{"formula": "Hf2NiGeSi", "sg": "C2/m", "xc": "DFT (r2SCAN)", "Fermi-level density of states [per eV per atom]": 0.55}
{"formula": "tetragonal In2Ag2Pd2ZrMg", "sg": "No. 115", "xc": "DFT (r2SCAN)", "Fermi-level density of states [per eV per atom]": 0.33}
{"formula": "rhombohedral Sn2AsSe", "sg": "No. 166", "xc": "r2SCAN+rVV10", "Fermi-level density of states [per eV per atom]": 0.52}
{"formula": "Ba7CuAu4", "sg": "Cm", "xc": "DFT (r2SCAN)", "Fermi-level density of states [per eV per atom]": 0.67}
{"formula": "trigonal Al2Cr3TaC2", "sg": "No. 156", "xc": "DFT (r2SCAN)", "Fermi-level density of states [per eV per atom]": 0.51}
{"formula": "trigonal Ag3BaSb2", "sg": "No. 164", "xc": "r2SCAN+rVV10", "Fermi-level density of states [per eV per atom]": 0.51}
{"formula": "orthorhombic InRhLa2", "sg": "No. 62", "xc": "DFT (r2SCAN)", "Fermi-level density of states [per eV per atom]": 0.84}
{"formula": "tetragonal FeSrGe3", "sg": "No. 107", "xc": "DFT (r2SCAN)", "Fermi-level density of states [per eV per atom]": 0.34}
{"formula": "Zr2BiAs", "sg": "R3m", "xc": "DFT (r2SCAN)", "Fermi-level density of states [per eV per atom]": 0.088}
{"formula": "triclinic AlMo2Ge3", "sg": "No. 1", "xc": "DFT (r2SCAN)", "Fermi-level density of states [per eV per atom]": 0.31}
{"formula": "orthorhombic SnGaMgSc", "sg": "No. 47", "xc": "DFT (r2SCAN)", "Fermi-level density of states [per eV per atom]": 0.40}
{"formula": "orthorhombic Am2CuCsS4", "sg": "No. 63", "xc": "r2SCAN+rVV10", "Fermi-level density of states [per eV per atom]": 0.61}
{"formula": "tetragonal Al8CoY2", "sg": "No. 123", "xc": "DFT (r2SCAN)", "Fermi-level density of states [per eV per atom]": 0.29}
{"formula": "Sc2Nb", "sg": "C2/m", "xc": "DFT (r2SCAN)", "Fermi-level density of states [per eV per atom]": 0.85}
{"formula": "monoclinic PuAgRbSeS2", "sg": "No. 11", "xc": "r2SCAN+rVV10", "Fermi-level density of states [per eV per atom]": 0.33}
{"formula": "monoclinic Mn2Ca2Si2C", "sg": "No. 12", "xc": "DFT (r2SCAN)", "Fermi-level density of states [per eV per atom]": 0.19}
{"formula": "orthorhombic FeTaSi2", "sg": "No. 71", "xc": "DFT (r2SCAN)", "Fermi-level density of states [per eV per atom]": 0.36}
{"formula": "orthorhombic Ni2Ca3Si2", "sg": "No. 57", "xc": "DFT (r2SCAN)", "Fermi-level density of states [per eV per atom]": 0.36}
{"formula": "monoclinic AgPd2Sb2", "sg": "No. 12", "xc": "DFT (r2SCAN)", "Fermi-level density of states [per eV per atom]": 0.34}
{"formula": "orthorhombic GaPt5", "sg": "No. 65", "xc": "DFT (r2SCAN)", "Fermi-level density of states [per eV per atom]": 0.88}
{"formula": "HfZrBi", "sg": "Pnma", "xc": "DFT (r2SCAN)", "Fermi-level density of states [per eV per atom]": 0.57}
{"formula": "hexagonal Au2Ag7", "sg": "No. 189", "xc": "DFT (r2SCAN)", "Fermi-level density of states [per eV per atom]": 0.25}
{"formula": "tetragonal Al2Rh2NiCoTi2", "sg": "No. 115", "xc": "DFT (r2SCAN)", "Fermi-level density of states [per eV per atom]": 0.53}
{"formula": "Y2RuRh", "sg": "P4/mmm", "xc": "DFT (r2SCAN)", "Fermi-level density of states [per eV per atom]": 0.47}